Calculations on RhSbSc [#62] with DFT-r2SCAN yield a Vzz at the Sc nucleus of -0.62 ×10²¹ V/m², a scandium electric field gradient (EFG) asymmetry parameter of 0.79, an absolute value of the nuclear quadrupole coupling constant of scandium of 3.29 MHz, a position of the highest-frequency peak in the scandium NQR spectrum of 0.657 MHz, a Vzz at the Rh nucleus of 3.84 ×10²¹ V/m² and a rhodium electric field gradient (EFG) asymmetry parameter of 0.14. With DFT-r2SCAN, we obtain for Au5InLa6 [#71] a Vzz at the In nucleus of 5.79 ×10²¹ V/m², an indium electric field gradient (EFG) asymmetry parameter of 0.65, an absolute value of the nuclear quadrupole coupling constant of indium of 108 MHz and a position of the highest-frequency peak in the indium NQR spectrum of 17.4 MHz. Calculations on Ga5Hf4Ni2 [#10] with DFT-r2SCAN yield a Vzz at the Ni nucleus of 5.47 ×10²¹ V/m², a nickel electric field gradient (EFG) asymmetry parameter of 0.67, an absolute value of the nuclear quadrupole coupling constant of nickel of 21.4 MHz and a position of the highest-frequency peak in the nickel NQR spectrum of 11.5 MHz. With DFT-r2SCAN, we obtain for pyrochlore terbium titanate a Vzz at the Ti nucleus of 4.20 ×10²¹ V/m², a titanium electric field gradient (EFG) asymmetry parameter of 0.00, an absolute value of the nuclear quadrupole coupling constant of titanium of 25.1 MHz and a position of the highest-frequency peak in the titanium NQR spectrum of 5.37 MHz. Calculations on AgMnO8S2 [#12] with r2SCAN+U yield a Vzz at the S nucleus of -2.91 ×10²¹ V/m², a sulfur electric field gradient (EFG) asymmetry parameter of 0.92, an absolute value of the nuclear quadrupole coupling constant of sulfur of 4.89 MHz and a position of the highest-frequency peak in the sulfur NQR spectrum of 2.77 MHz. Calculations on BF6K3 [#36] with DFT-r2SCAN yield a Vzz at the B nucleus of -0.27 ×10²¹ V/m², a boron electric field gradient (EFG) asymmetry parameter of 0.99, an absolute value of the nuclear quadrupole coupling constant of boron of 0.261 MHz and a position of the highest-frequency peak in the boron NQR spectrum of 0.151 MHz. With DFT-r2SCAN, we obtain for F6GaInRb2 [#148] a Vzz at the F nucleus of 8.72 ×10²¹ V/m² and a fluorine electric field gradient (EFG) asymmetry parameter of 0.03. Calculations on V5NiRh4 [Pmmm] with DFT-r2SCAN yield a Vzz at the Ni nucleus of -1.14 ×10²¹ V/m², a nickel electric field gradient (EFG) asymmetry parameter of 0.36, an absolute value of the nuclear quadrupole coupling constant of nickel of 4.48 MHz and a position of the highest-frequency peak in the nickel NQR spectrum of 2.29 MHz. With r2SCAN+rVV10, we obtain for MgS8Sr3Y3 [#166] a Vzz at the Sr nucleus of -3.12 ×10²¹ V/m², a strontium electric field gradient (EFG) asymmetry parameter of 0.53, an absolute value of the nuclear quadrupole coupling constant of strontium of 23.0 MHz, a position of the highest-frequency peak in the strontium NQR spectrum of 3.75 MHz, a Vzz at the Y nucleus of 2.77 ×10²¹ V/m² and an yttrium electric field gradient (EFG) asymmetry parameter of 0.86. Calculations on NbRh5Zr6 [#71] with DFT-r2SCAN yield a Vzz at the Nb nucleus of 0.49 ×10²¹ V/m², a niobium electric field gradient (EFG) asymmetry parameter of 0.14, an absolute value of the nuclear quadrupole coupling constant of niobium of 3.77 MHz and a position of the highest-frequency peak in the niobium NQR spectrum of 0.628 MHz. With r2SCAN+rVV10, we obtain for BrCl5Ru2 [#59] a Vzz at the Ru nucleus of 10.2 ×10²¹ V/m², a ruthenium electric field gradient (EFG) asymmetry parameter of 0.05, an absolute value of the nuclear quadrupole coupling constant of ruthenium of 113 MHz, a position of the highest-frequency peak in the ruthenium NQR spectrum of 33.9 MHz, a Vzz at the Br nucleus of -38.6 ×10²¹ V/m² and a bromine electric field gradient (EFG) asymmetry parameter of 0.32. Calculations on SrZnMnF6 [P312] with r2SCAN+U yield a Vzz at the F nucleus of -4.72 ×10²¹ V/m² and a fluorine electric field gradient (EFG) asymmetry parameter of 0.58.